* Ba4Sb2O(001)/CaTiO3(010) interface: r²SCAN+rVV10 work of separation 0.89 J/m², shortest distance across 2.63 Å, interface dipole -0.54 eV
* YNi2(111)/SrGeTeO6(0001) interface: r²SCAN+rVV10 (remark: this method failed a lab check: work of separation) work of separation 3.90 J/m²
* KCl(110) covered by Pt(001): r²SCAN+rVV10 (remark: this method failed a lab check: a work of adhesion's change between two substrates) work of separation 0.640 J/m², work of adhesion (at most twice the metal's surface energy) 0.641 J/m², contact angle 138 degrees
* fcc Co(100)/LaCd(100) interface: r²SCAN+rVV10 work of separation 2.75 J/m², shortest distance across 2.64 Å, contact potential 1.61 eV
* SrNb2O6(011)/Cu2CdSiS4(010) interface: r²SCAN+rVV10 work of separation 0.545 J/m², shortest distance across 1.99 Å, interface dipole -1.17 eV
* ZrS3(001)/CdZnTe2(112) [zincblende (110)] interface: r²SCAN+rVV10 work of separation 0.22 J/m², shortest distance across 3.65 Å, interface dipole -0.04 eV
* NaF(100)/In2Ge2O7(010) interface: r²SCAN+rVV10 work of separation 0.811 J/m², shortest distance across 2.16 Å, interface dipole -1.14 eV
* Li3PO4(100)/Mg2SiO4(100) interface: r²SCAN+rVV10 work of separation 1.50 J/m², shortest distance across 1.85 Å, interface dipole -0.257 eV
* Bi2O2Se(101)/BaH2(100) interface: r²SCAN+rVV10 work of separation 0.58 J/m², shortest distance across 2.10 Å, interface dipole -0.20 eV
* Cu(111)/BaMg2P2(0001) interface: r²SCAN+rVV10 (remark: this method failed a lab check: work of separation) work of separation 1.43 J/m²
* LaRh2(111)/PtCoO2(0001) interface: r²SCAN+rVV10 work of separation 4.09 J/m², shortest distance across 2.00 Å, contact potential -4.93 eV
* PtO2(110)/Si(100) interface, fit 3: r²SCAN+rVV10 work of separation 4.00 J/m², shortest distance across 1.62 Å, interface dipole 2.10 eV
* ZnTe(110)/Mg3P2(110) interface: r²SCAN+rVV10 work of separation 1.25 J/m², shortest distance across 2.32 Å, interface dipole 0.634 eV
* Ni2Si(210) covered by Ru(0001): r²SCAN+rVV10 work of separation 4.44 J/m², work of adhesion (at most twice the metal's surface energy) 4.44 J/m², contact angle 68 degrees, spacing 1.85 Å
* P63/mmc MgMoN2(10-10) on Pmc21 AlInN2(100) [wurtzite (11-20)]: r²SCAN+rVV10 work of separation 1.57 J/m², shortest distance across 1.90 Å, interface dipole -0.42 eV
* Bi2O3(010)/GeSb2Te4(0001) interface: r²SCAN+rVV10 work of separation 0.274 J/m², shortest distance across 3.09 Å, interface dipole -0.200 eV